DFT results

When NbO(PO4) in P4/n is calculated with r2SCAN, the effective mass of conduction electrons within the a–b plane is 2.0 m₀ and the m$_{e}$* along c is 7.8 m₀.
We ran r²SCAN with HSE06 band edges on the point defect Sr$_\text{Zr}$ in zirconium oxide (ZrO$_{2}$) in P4$_{2}$/nmc (remark: further charges may be stable) and found that its (2-/0) level relative to the valence band maximum is 1.11 eV and its (2-/0) level's depth below the conduction band minimum is 4.60 eV.
We ran r²SCAN+rVV10 on strontium tantalum sulfide (SrTa$_{4}$S$_{8}$) in P-1 and found that its shear elastic modulus is 39.7 GPa, its Young's modulus E is 98.8 GPa, its Poisson's ratio is 0.25, its density ρ is 6.79 g/cm³, its modulus of hydrostatic compression is 56.7 GPa and its universal anisotropy factor A$_{U}$ is 2.5.
When MgTe in Fm-3m (at 300 K) is calculated with r²SCAN+rVV10, the phonon frequency below which 50% of the heat is carried for a grain size of 100 nm is 64 cm^-1 and the phonon frequency below which 90% of the heat is carried for a grain size of 100 nm is 106 cm^-1.
When L11 PtAg in R-3m is calculated with r2SCAN, the electronic DOS in a window of about ±0.2 eV centered on the Fermi energy is 0.377 states/eV per atom and the mean Fermi velocity ⟨v$_{F}$⟩ is 9.067 10⁵ m/s.
We ran r2SCAN on calcium magnesium titanium oxide (CaMg$_{2}$Ti$_{2}$O$_{7}$) in Cmc2$_{1}$ and found that its m$_{h}$* (∥ c) is 2.5 m₀, its m$_{h}$* along a is 3.0 m₀ and its hole eff. mass (b direction) is 3.9 m₀.
When silver magnesium platinum oxide (AgMgPt$_{2}$O$_{6}$) in Cmmm is calculated with HSE06, the max abs(m) in Ag atomic spheres is 0.45 μB and the max abs(m) in O atomic spheres is 0.12 μB.
We ran r2SCAN on RhCuZn2 in Fm-3m and found that its average volume of rhodium atoms by Bader partitioning is 17.1 Å³, its average volume of copper atoms by Bader partitioning is 12.0 Å³ and its average volume of zinc atoms by Bader partitioning is 11.3 Å³.
When amorphous Ge52Ta30Hf18 oxide is calculated with r²SCAN with HSE06's shift (remark: a learned potential made the glass), the computed optical gap E$_{opt}$ from Tauc extrapolation is 5.01 eV and the index of refraction at 633 nm is 1.866.
We ran BEEF-vdW on ordered AuAl$_{0.5}$Ga$_{0.5}$S$_{2}$ in I222 (remark: doubtful: it relaxed to a cell whose proportions differ from the given one's by over 8%) and found that its V/N is 24.8 Å^3/atom.
We ran r2SCAN on HfSnMoO6 in P4_2nm, No. 102 and found that its mean Mo spin magnetic moment including the spin polarization it induces is 2 μB.
We ran r²SCAN+rVV10 on La$_{6}$NP$_{2}$Se$_{3}$ in C2/m and found that its (ρλ)_max (worst transport axis) is 29.3 ×10⁻¹⁶ Ω m².